orthorhombic In2Ga4AlP7 (Imm2, orthorhombic), -2% strain applied along the [100] axis by r2SCAN → longest Ga–neighbour distance in the first coordination sphere 2.383 Å, mean strain normal to the load axis 0.467 %